Within r2SCAN+rVV10, Br₂PaTe₂ (C2/m) is found to have a total magnetic moment per atom of 0.00 Bohr magnetons per atom.
the cobalt rhodium silicide Co₄Rh₄Si (I4/mmm) was studied in DFT-r2SCAN, where its total magnetic moment per atom equals 1.13 Bohr magnetons per atom.
Within SOGGA, ScTiCu₄ intermetallic (P4/mmm) is found to have a total magnetic moment per atom of 0.05 Bohr magnetons per atom.
La2Sn2O5 (P2/c) was studied in r2SCAN+rVV10, where its total magnetic moment per atom equals 0.00 Bohr magnetons per atom.
the magnesium vanadium oxide MgV₂O₅ (Cmcm) was studied in DFT-HSE06, where its total magnetic moment per atom equals 0.25 Bohr magnetons per atom.
Within DFT-PBEsol, Mn₃PtPdNi₇ intermetallic (Fmmm) is found to have a total magnetic moment per atom of 1.15 Bohr magnetons per atom.
the calcium scandium rhodium selenide Ca₇Sc₁₆RhSe₃₂ (C2/m) was studied in DFT-r2SCAN, where its total magnetic moment per atom equals 0.00 Bohr magnetons per atom.
Within DFT-r2SCAN, Nb₂V₃Mo₂ intermetallic (R3̄m) is found to have a total magnetic moment per atom of 0.00 Bohr magnetons per atom.
Within r2SCAN+U, BiO₆SbV (C2/c) is found to have a total magnetic moment per atom of 0.11 Bohr magnetons per atom.
Bi3InTe6 (R3m) was studied in r2SCAN+rVV10, where its total magnetic moment per atom equals 0.00 Bohr magnetons per atom.
Ba₈In₂Sn intermetallic (C2/m) was studied in DFT-r2SCAN, where its total magnetic moment per atom equals 0.18 Bohr magnetons per atom.
AsNiS (Pmn2₁) was studied in DFT-r2SCAN, where its total magnetic moment per atom equals 0.21 Bohr magnetons per atom.
Within r2SCAN+rVV10, BiGeMo (P2/c) is found to have a total magnetic moment per atom of 0.00 Bohr magnetons per atom.
Within HSE12s, Ba₃MnO₆Sb₂ (P3̄m1) (pressure: 9 GPa) is found to have a total magnetic moment per atom of 0.37 Bohr magnetons per atom.
Within r2SCAN+rVV10, the (110) facet of TaMn intermetallic (Pm3̄m) (film thickness 6.4 Å) is found to have a total magnetic moment per atom of 0.61 Bohr magnetons per atom.
Within DFT-r2SCAN, Ir₃AlBi₂ intermetallic (P6̄2m) is found to have a total magnetic moment per atom of 0.00 Bohr magnetons per atom.